First-principles data

Crystal, Symmetry, Method, Remark, Result
ordered CuGa0.75Al0.25Te2, "P-4, No. 81", r2SCAN+rVV10, -, unit cell volume 431.8 Å³; number of atoms in the cell 16
NiCu, P-6m2, DFT-PBEsol, -, conventional cell volume 21.53 Å³; number of formula units Z 1
C17Fe5PtO16, P-1, PET-OMat-S+D3(BJ) (machine-learned potential), -, conventional cell volume 1172 Å³; number of formula units Z 2
WVS2Se2, "P-3m1, No. 164", PBE+D3(BJ), -, unit cell volume (12 atoms) 219.2 Å³; volume per atom 18.27 Å³
Ca2AgAuAs2, "Amm2, No. 38", DFT-PBEsol, -, conventional cell volume (48 atoms) 1044 Å³
LaPtGa3, "I4mm, No. 107", DFT-PBEsol, -, unit cell volume (10 atoms) 197.8 Å³
Na2HgSiSSe3, "Cm, No. 8", DFT-HSE06, -, volume of the conventional unit cell (16 atoms) 407.3 Å³
ordered Zr0.25Ti0.75S2, "R-3m, No. 166", SevenNet-0 (machine-learned potential), -, volume of the unit cell (hexagonal axes) 747.2 Å³; number of atoms in the cell 36
SbSe2, "R-3m, No. 166", DFT (LDA), doubtful: it relaxed to a cell whose proportions differ from the given one's by over 8%, "unit-cell volume (hexagonal axes, 18 atoms) 446.1 Å³; volume per atom 24.79 Å³"
ScGa4AlN6, P3m1, DFT-r2SCAN, -, cell volume (12 atoms) 140.4 Å³
LiCuFeF6, "P4_2nm, No. 102", PBE+U, -, unit-cell volume 205.2 Å³; number of atoms in the cell 18
MgHgZn2S4, "P3m1, No. 156", AM05, -, unit cell volume 173.7 Å³; number of formula units Z 1; volume per atom 21.71 Å³
α-calcium, -, DFT (LDA), -, unit cell volume 150.9 Å³; number of atoms in the cell 4
Sr2Ir4InGe3, "P-4m2, No. 115", DFT-PBEsol, -, unit-cell volume (10 atoms) 191.7 Å³
HfW2Si2C5, "R3m, No. 160", DFT-PBEsol, -, unit cell volume (hexagonal axes) 369.9 Å³; number of atoms in the cell 30
InV4Cu3O12, "Im-3, No. 204", DFT-PBEsol, -, volume of the unit cell 379.5 Å³; number of atoms in the cell 40
AlRu, "R-3m, No. 166", PET-OMat-S (machine-learned potential), -, cell volume V (hexagonal axes) 85.15 Å³; number of atoms in the cell 6
SiC (silicon carbide), "R3m, No. 160", optB88-vdW, -, "volume of the conventional unit cell (hexagonal axes, Z = 6) 185.4 Å³"
Er2H2I3Cl, "P3m1, No. 156", r2SCAN+rVV10, -, conventional cell volume 192.2 Å³; number of atoms in the cell 8; volume per atom 24.02 Å³
Ca8AgPd3, P422, DFT-PBEsol, -, conventional cell volume (12 atoms) 326.4 Å³; volume per atom 27.20 Å³
LaZr35, "P-6m2, No. 187", DFT-r2SCAN, -, cell volume (36 atoms) 855.4 Å³
CrMnS4, "Cmmm, No. 65", PET-OMat-S (machine-learned potential), not the ground state, cell volume V 210.6 Å³; number of atoms in the cell 12; volume per atom 17.55 Å³
GdRuSn4, I4/mcm, PBE+U, -, volume of the conventional unit cell (24 atoms) 591.4 Å³
Fe2P-type Pd2Ge, -, r2SCAN+D3, -, volume of the conventional unit cell (Z = 3) 133.0 Å³
MgYAu2Cd2, "P-3m1, No. 164", HSE12s, -, volume of the unit cell 129.0 Å³; number of formula units Z 1; volume per atom 21.49 Å³
CdZnF4, "I4_1/a, No. 88", DFT-r2SCAN, -, cell volume V 296.4 Å³; number of formula units Z 4
Ir2MgAl, P4/mmm, OFR2, -, unit cell volume (4 atoms) 55.27 Å³
AgZn2Ga, "R3m, No. 160", DFT (LDA), -, conventional cell volume (hexagonal axes) 181.5 Å³; number of formula units Z 3; volume per atom 15.13 Å³
NiAuSn4, "P4/mmm, No. 123", HISS, -, unit cell volume (6 atoms) 133.7 Å³; volume per atom 22.29 Å³
Zr2Si (dizirconium silicide), "I4/mcm, No. 140", DFT-PBEsol, -, unit cell volume 226.3 Å³; number of formula units Z 4
KGaSnS4, I-4, MACE-MPA-0 (machine-learned potential), -, conventional cell volume 415.9 Å³; number of atoms in the cell 14
Pd (palladium), "Fm-3m, No. 225", DFT-r2SCAN, -, unit cell volume 59.86 Å³; number of atoms in the cell 4